Computed values

TaNbCo4 [F-43m]; DFT-r2SCAN; reflectivity (450 nm): 56 %; reflectivity (550 nm): 58 %; reflectivity (633 nm): 60 %; reflectivity (650 nm): 60 %
La4RuSn2 [C2/m, monoclinic]; DFT-r2SCAN; reflectivity (450 nm): 53 %; reflectivity (550 nm): 49 %; reflectivity (633 nm): 50 %; reflectivity (650 nm): 51 %
Y3Sn4 [Cmcm]; DFT-r2SCAN; reflectivity (450 nm): 51 %; reflectivity (550 nm): 48 %; reflectivity (633 nm): 51 %; reflectivity (650 nm): 51 %
Ag3Zn7 [C2/m]; DFT-r2SCAN; reflectivity (450 nm): 77 %; reflectivity (550 nm): 77 %; reflectivity (633 nm): 78 %; reflectivity (650 nm): 78 %
Mg4Ni [I4/m, tetragonal]; DFT-r2SCAN; reflectivity (450 nm): 76 %; reflectivity (550 nm): 74 %; reflectivity (633 nm): 68 %; reflectivity (650 nm): 67 %
BaYPt2P2 [P-3m1, trigonal]; DFT-r2SCAN; reflectivity (450 nm): 28 %; reflectivity (550 nm): 43 %; reflectivity (633 nm): 46 %; reflectivity (650 nm): 47 %
Pd3In2S2 [R-3m, rhombohedral]; DFT-r2SCAN; reflectivity (450 nm): 38 %; reflectivity (550 nm): 42 %; reflectivity (633 nm): 44 %; reflectivity (650 nm): 44 %
Sc3MoAl8 [R3m, rhombohedral]; DFT-r2SCAN; reflectivity (450 nm): 56 %; reflectivity (550 nm): 57 %; reflectivity (633 nm): 58 %; reflectivity (650 nm): 58 %
Pd5TlTe [P4/mmm, tetragonal]; DFT-r2SCAN; reflectivity (450 nm): 57 %; reflectivity (550 nm): 63 %; reflectivity (633 nm): 66 %; reflectivity (650 nm): 67 %
FeNi2 [Immm, orthorhombic]; DFT-r2SCAN; reflectivity (450 nm): 63 %; reflectivity (550 nm): 65 %; reflectivity (633 nm): 66 %; reflectivity (650 nm): 66 %
HfPd12In3 [P4/mmm, tetragonal]; DFT-r2SCAN; reflectivity (450 nm): 56 %; reflectivity (550 nm): 66 %; reflectivity (633 nm): 64 %; reflectivity (650 nm): 63 %
LaNiSb2 [P4/nmm, tetragonal]; DFT-r2SCAN; reflectivity (450 nm): 40 %; reflectivity (550 nm): 49 %; reflectivity (633 nm): 43 %; reflectivity (650 nm): 43 %
Ca6CuZn5 [Cmmm]; DFT-r2SCAN; reflectivity (450 nm): 50 %; reflectivity (550 nm): 46 %; reflectivity (633 nm): 49 %; reflectivity (650 nm): 57 %
LaIrCuSi2 [I-4m2, tetragonal]; DFT-r2SCAN; reflectivity (450 nm): 38 %; reflectivity (550 nm): 45 %; reflectivity (633 nm): 46 %; reflectivity (650 nm): 46 %
ZrTa2Se6 [C2/m, monoclinic]; r2SCAN+rVV10; reflectivity (450 nm): 22 %; reflectivity (550 nm): 38 %; reflectivity (633 nm): 45 %; reflectivity (650 nm): 46 %
Ba2AuZn3Ge4 [P-4m2]; DFT-r2SCAN; reflectivity (450 nm): 54 %; reflectivity (550 nm): 49 %; reflectivity (633 nm): 47 %; reflectivity (650 nm): 46 %
NbRhAs2 [Pnma, orthorhombic]; DFT-r2SCAN; reflectivity (450 nm): 47 %; reflectivity (550 nm): 48 %; reflectivity (633 nm): 47 %; reflectivity (650 nm): 47 %
Ba4PtGa4 [P4_2/nmc, tetragonal]; DFT-r2SCAN; reflectivity (450 nm): 53 %; reflectivity (550 nm): 53 %; reflectivity (633 nm): 51 %; reflectivity (650 nm): 51 %
BaPt4B [P6/mmm, hexagonal]; DFT-r2SCAN; reflectivity (450 nm): 47 %; reflectivity (550 nm): 54 %; reflectivity (633 nm): 53 %; reflectivity (650 nm): 53 %
Y3Co2Pd [P4/mmm]; DFT-r2SCAN; reflectivity (450 nm): 46 %; reflectivity (550 nm): 50 %; reflectivity (633 nm): 49 %; reflectivity (650 nm): 50 %
Zr2V3Si [P6_3/mmc, hexagonal]; DFT-r2SCAN; reflectivity (450 nm): 53 %; reflectivity (550 nm): 53 %; reflectivity (633 nm): 57 %; reflectivity (650 nm): 57 %
YZrRu2 [P4/mmm, tetragonal]; DFT-r2SCAN; reflectivity (450 nm): 41 %; reflectivity (550 nm): 45 %; reflectivity (633 nm): 52 %; reflectivity (650 nm): 53 %
Mg4In3Ga2 [C2/m, monoclinic]; DFT-r2SCAN; reflectivity (450 nm): 79 %; reflectivity (550 nm): 78 %; reflectivity (633 nm): 73 %; reflectivity (650 nm): 73 %
Nb3ZnN [Cmcm, orthorhombic]; DFT-r2SCAN; reflectivity (450 nm): 53 %; reflectivity (550 nm): 55 %; reflectivity (633 nm): 57 %; reflectivity (650 nm): 57 %